At the rMS-RPBEl level, the lead cadmium tin telluride Pb2CdSnTe4 in Cmmm, No. 65 shows a R(589 nm) of 67.09 %, a refractive index at 589 nm of 5.172, an absorption index k at 589 nm of 4.977, a refractive index at 193 nm of 1.396 and an absorption index k at 193 nm of 1.748.
According to DFT (r2SCAN), a (001)-oriented surface of chromium cobalt phosphide CrCoP in Pnma, No. 62 (terminated by Cr over P and, on the other side, terminated by Cr over P, Co, Co and P) has an average surface energy of the two slab faces of 1.98 J m⁻² and a mean tensile surface stress τ (in-plane average) of 0.4 N/m.
At the DFT (r2SCAN) level, the 237Np Mössbauer parameters of potassium bismuth neptunium oxide K2BiNpO6 in Fm-3m, No. 225 shows a δ_IS (Np, rel. to NpAl2) of -79 mm/s and an e²qQ for Np of 0.00 mm/s.
At the r²SCAN+SOC level, a (100)-oriented surface of cerium ruthenium phosphide CeRu2P2 in I4/mmm, No. 139 (4.0 Å film) shows a work function φ of 4.09 eV.
According to r²SCAN + spin-orbit coupling, electrons in Mg2Al2Te2S3 in P-3m1 has a thermoelectric power at 900 K and a carrier density of 1e+18 cm⁻³ of -659 uV/K, a thermoelectric power at 900 K and a carrier density of 1e+19 cm⁻³ of -461 uV/K, a thermoelectric power at 900 K and a carrier density of 1e+20 cm⁻³ of -268 uV/K and a thermoelectric power at 900 K and a carrier density of 1e+21 cm⁻³ of -108 uV/K.
At the DFT (r2SCAN) level, monoclinic indium(II) selenide shows a Frohlich mass (hole) of 0.36 m0 and a Frohlich mass (electron) of 0.29 m0.
At the DFT (r2SCAN) level, a neutral N vacancy in NaCa14B5N15 in P4/m (N-rich) shows an E_form of 0.73 eV.
According to DFT (r2SCAN), intermetallic Ba2Zn2In in Immm, No. 71 has a spectral reflectance R(λ) at 450 nm of 45 %, a spectral reflectance R(λ) at 550 nm of 57 %, a spectral reflectance R(λ) at 633 nm of 57 % and a spectral reflectance R(λ) at 650 nm of 57 %.
According to r²SCAN+rVV10, AcSbBr6 in C2/m has a convex hull distance ΔE_hull of 124 meV atom⁻¹, an atomisation energy per atom of 3.34 eV atom⁻¹, a theoretical density of 4.73 g cm⁻³ and a formation energy with SOC of -1.396 eV atom⁻¹.
At the r²SCAN+rVV10 level, cubic CoSi(100) deposited on cubic LaPb3(100) shows an ideal work of separation (W_sep) of 2.19 J m⁻², a shortest interfacial contact distance of 2.39 Å and a CPD of 1.23 eV.
According to r²SCAN+U, TlNi(BO3)2 in R-3, No. 148 has an electron density-of-states effective mass of 1.7 m0, a N_C (300 K) of 5.6e+19 per cm³, a separation between the lowest conduction band and the next one of the same spin of 2.81 eV, an exchange splitting between the conduction band minima of the two spin channels of 1.97 eV, a hole effective mass m_h* of 1.6 m0 and a hole density-of-states effective mass of 1.6 m0.
At the r²SCAN+U level, the (10-14) surface of O3-NaCrO2 in R-3m (ending in O over NaCr) shows a surface relaxation Δz of the outer O atoms (relative to the slab center, outward positive) of -0.03 Å.
According to DFT (r2SCAN), CsCl-type PuRu has a mean net atomic charge of Pu from Bader analysis of 1.01 e and a mean net atomic charge of Ru from Bader analysis of -1.01 e.
At the DFT (r2SCAN) level, the erbium cobalt silicide ErCo3Si2 in Imma, No. 74 shows a rigidity modulus of 121 GPa, an E-modulus of 299 GPa, a Poisson's ratio of 0.23, a theoretical density of 8.46 g cm⁻³, a bulk modulus B of 187 GPa and a universal elastic anisotropy index of 0.06.
According to hybrid DFT (HSE06), BeFeGe2O6 in C2/c, No. 15 has a calculated E_g (direct) of 2.95 eV.
According to r²SCAN+rVV10, γ-nitrogen (N) has an atomic volume of 20.1 Å3/atom.